DFT results

Calculations on orthorhombic RuNbCN [No. 38] with BEEF-vdW yield an average DOS within approximately ±0.2 eV of the Fermi level of 0.512 states/eV per atom.
With DFT (r2SCAN), we obtain for hexagonal Ru5Cu3 [No. 187] an average DOS within approximately ±0.2 eV of the Fermi level of 0.686 states/eV per atom.
Calculations on the (11-20) face of rhombohedral NiAg2Cu4 [No. 160] (film thickness 5.3 Å) with WC yield an average DOS within approximately ±0.2 eV of the Fermi level of 0.586 states/eV per atom, a spin polarization around the Fermi energy of -33.98 % and a maximum site-projected spin moment of 0.508 Bohr magnetons.
Calculations on the (100) face of tetragonal UIr2Si2 [No. 129] (film thickness 8.1 Å) with DFT (r2SCAN) (remark: not the ground state) yield an average DOS within approximately ±0.2 eV of the Fermi level of 0.756 states/eV per atom, a spin polarization around the Fermi energy of 32.30 % and a maximum site-projected spin moment of 2.375 Bohr magnetons.